DFT results

AuBr₃Tl (Cmc2₁, orthorhombic) by r²SCAN+rVV10 -> reflectance at 450 nm 16 %, reflectance at 550 nm 20 %, reflectance at 633 nm 21 %, reflectance at 650 nm 22 %
Y2ScMgC (P4/mmm) by DFT-r2SCAN -> reflectance at 450 nm 49 %, reflectance at 550 nm 44 %, reflectance at 633 nm 44 %, reflectance at 650 nm 43 %
AuGeTe (P2₁/c, monoclinic) by r²SCAN+rVV10 -> reflectance at 450 nm 53 %, reflectance at 550 nm 53 %, reflectance at 633 nm 51 %, reflectance at 650 nm 51 %
AuSr₂Zn₃ (Fmmm, orthorhombic) by DFT-r2SCAN -> reflectance at 450 nm 63 %, reflectance at 550 nm 63 %, reflectance at 633 nm 64 %, reflectance at 650 nm 67 %
In5Te3 (Cmcm) by r²SCAN+rVV10 -> reflectance at 450 nm 62 %, reflectance at 550 nm 60 %, reflectance at 633 nm 59 %, reflectance at 650 nm 60 %
CoGe₄Pd (R-3m, rhombohedral) by DFT-r2SCAN -> reflectance at 450 nm 51 %, reflectance at 550 nm 49 %, reflectance at 633 nm 55 %, reflectance at 650 nm 57 %
Ni₃SnY₄ (Pmm2, orthorhombic) by DFT-r2SCAN -> reflectance at 450 nm 49 %, reflectance at 550 nm 55 %, reflectance at 633 nm 56 %, reflectance at 650 nm 57 %
Y4Pt3Si (Pmm2) by DFT-r2SCAN -> reflectance at 450 nm 47 %, reflectance at 550 nm 48 %, reflectance at 633 nm 50 %, reflectance at 650 nm 50 %
Ru₂Sc₃Y₂ (C2/m, monoclinic) by DFT-r2SCAN -> reflectance at 450 nm 54 %, reflectance at 550 nm 53 %, reflectance at 633 nm 51 %, reflectance at 650 nm 51 %
MgZn2Ga (Cmcm) by DFT-r2SCAN -> reflectance at 450 nm 77 %, reflectance at 550 nm 72 %, reflectance at 633 nm 69 %, reflectance at 650 nm 68 %
Au₁₁GaSr (C2/m, monoclinic) by DFT-r2SCAN -> reflectance at 450 nm 49 %, reflectance at 550 nm 64 %, reflectance at 633 nm 72 %, reflectance at 650 nm 72 %
C₂Ge₂Sc₃Zr (P3m1, trigonal) by DFT-r2SCAN -> reflectance at 450 nm 48 %, reflectance at 550 nm 56 %, reflectance at 633 nm 55 %, reflectance at 650 nm 55 %
MgAgIn14 (P4/mmm) by DFT-r2SCAN -> reflectance at 450 nm 90 %, reflectance at 550 nm 90 %, reflectance at 633 nm 90 %, reflectance at 650 nm 90 %
SrPd5Sn2 (Immm) by DFT-r2SCAN -> reflectance at 450 nm 55 %, reflectance at 550 nm 60 %, reflectance at 633 nm 62 %, reflectance at 650 nm 61 %
Ga3Al13 (Amm2) by DFT-r2SCAN -> reflectance at 450 nm 91 %, reflectance at 550 nm 91 %, reflectance at 633 nm 89 %, reflectance at 650 nm 89 %
Pt₆TiZn₅ (C2/m, monoclinic) by DFT-r2SCAN -> reflectance at 450 nm 56 %, reflectance at 550 nm 57 %, reflectance at 633 nm 54 %, reflectance at 650 nm 54 %